First-principles data

[r²SCAN+rVV10] CsAs2Te4 (P1): mean Bader effective charge Q_B of Cs = 0.77 e, mean Bader effective charge Q_B of As = 0.05 e, mean Bader effective charge Q_B of Te = -0.22 e
[DFT (r2SCAN)] Al2Pt3Ba (P6/mmm): mean Bader effective charge Q_B of Ba = 1.29 e, mean Bader effective charge Q_B of Pt = -1.72 e, mean Bader effective charge Q_B of Al = 1.93 e
[DFT (r2SCAN)] Ta3CP (Cmcm): mean Bader effective charge Q_B of Ta = 1.25 e, mean Bader effective charge Q_B of C = -2.02 e, mean Bader effective charge Q_B of P = -1.73 e
[DFT (r2SCAN)] Sc2ZrZn (Imm2): mean Bader effective charge Q_B of Sc = 1.18 e, mean Bader effective charge Q_B of Zr = -0.59 e, mean Bader effective charge Q_B of Zn = -1.76 e
[DFT (r2SCAN)] Hf15BaO31 (P1): mean Bader effective charge Q_B of Ba = 1.53 e, mean Bader effective charge Q_B of Hf = 2.72 e, mean Bader effective charge Q_B of O = -1.36 e
[DFT (r2SCAN)] Rb2GeF6 (rubidium hexafluorogermanate) (P-3m1): mean Bader effective charge Q_B of Rb = 0.93 e, mean Bader effective charge Q_B of Ge = 2.78 e, mean Bader effective charge Q_B of F = -0.77 e
[DFT (r2SCAN)] ScAl3 (scandium trialuminide) (P6_3/mmc): mean Bader effective charge Q_B of Sc = 1.31 e, mean Bader effective charge Q_B of Al = -0.44 e
[r²SCAN+rVV10] GaNa2RbP2 (Ibam): mean Bader effective charge Q_B of Rb = 0.73 e, mean Bader effective charge Q_B of Na = 0.82 e, mean Bader effective charge Q_B of Ga = 0.69 e, mean Bader effective charge Q_B of P = -1.53 e
[DFT (r2SCAN)] Nb4PdS8 (P6_3/mmc): mean Bader effective charge Q_B of Pd = 0.45 e, mean Bader effective charge Q_B of Nb = 1.63 e, mean Bader effective charge Q_B of S = -0.87 e
[r²SCAN+rVV10] C4H14Cl4N2Sn (P2_1/c): mean Bader effective charge Q_B of N = -1.16 e, mean Bader effective charge Q_B of H = 0.12 e, mean Bader effective charge Q_B of Sn = 2.16 e, mean Bader effective charge Q_B of C = 0.27 e, mean Bader effective charge Q_B of Cl = -0.64 e
[DFT (r2SCAN)] Ba6Rh2Ag (P-31m): mean Bader effective charge Q_B of Ba = 0.87 e, mean Bader effective charge Q_B of Rh = -1.86 e, mean Bader effective charge Q_B of Ag = -1.42 e
[DFT (r2SCAN)] AlAg2Sc (P6_3/mmc): mean Bader effective charge Q_B of Sc = 1.61 e, mean Bader effective charge Q_B of Ag = -1.31 e, mean Bader effective charge Q_B of Al = 1.00 e
[r²SCAN+rVV10] C9H9N3O4 (P-1): mean Bader effective charge Q_B of C = 0.72 e, mean Bader effective charge Q_B of H = 0.11 e, mean Bader effective charge Q_B of O = -1.19 e, mean Bader effective charge Q_B of N = -0.90 e
[r²SCAN+rVV10] Pb3AsO4Br3 (R3m): mean Bader effective charge Q_B of Pb = 1.36 e, mean Bader effective charge Q_B of As = 2.79 e, mean Bader effective charge Q_B of O = -1.24 e, mean Bader effective charge Q_B of Br = -0.64 e
[DFT (r2SCAN)] Sr6Ga3O (Cmc21): mean Bader effective charge Q_B of Sr = 1.25 e, mean Bader effective charge Q_B of Ga = -1.98 e, mean Bader effective charge Q_B of O = -1.57 e
[DFT (r2SCAN)] Ca3Ge2P4 (P2_1/c): mean Bader effective charge Q_B of Ca = 1.47 e, mean Bader effective charge Q_B of Ge = 0.53 e, mean Bader effective charge Q_B of P = -1.36 e
[r²SCAN+rVV10] CuRbTeSe3 (P2_1/m): mean Bader effective charge Q_B of Rb = 0.80 e, mean Bader effective charge Q_B of Cu = 0.36 e, mean Bader effective charge Q_B of Te = 0.94 e, mean Bader effective charge Q_B of Se = -0.70 e
[DFT (r2SCAN)] Ta2NiRh2 (Cmc21): mean Bader effective charge Q_B of Ta = 1.40 e, mean Bader effective charge Q_B of Ni = -0.49 e, mean Bader effective charge Q_B of Rh = -1.16 e
[r²SCAN+rVV10] HgRbTe (Imm2): mean Bader effective charge Q_B of Rb = 0.77 e, mean Bader effective charge Q_B of Hg = -0.03 e, mean Bader effective charge Q_B of Te = -0.74 e
[DFT (r2SCAN)] Pt9Tb2Ge3 (C2/c): mean Bader effective charge Q_B of Tb = 1.77 e, mean Bader effective charge Q_B of Pt = -0.63 e, mean Bader effective charge Q_B of Ge = 0.70 e
[DFT (r2SCAN)] L12 Fe3Ge: mean Bader effective charge Q_B of Fe = 0.16 e, mean Bader effective charge Q_B of Ge = -0.49 e
[DFT (r2SCAN)] Am2CaBa3O9 (P-3m1): mean Bader effective charge Q_B of Ba = 1.60 e, mean Bader effective charge Q_B of Ca = 1.56 e, mean Bader effective charge Q_B of Am = 2.39 e, mean Bader effective charge Q_B of O = -1.24 e
[DFT (r2SCAN)] TaW3Mo4 (Pmmm): mean Bader effective charge Q_B of Ta = 0.70 e, mean Bader effective charge Q_B of W = -0.11 e, mean Bader effective charge Q_B of Mo = -0.09 e
[r²SCAN+rVV10] C15H22O3 (P1): mean Bader effective charge Q_B of C = 0.09 e, mean Bader effective charge Q_B of H = 0.10 e, mean Bader effective charge Q_B of O = -1.21 e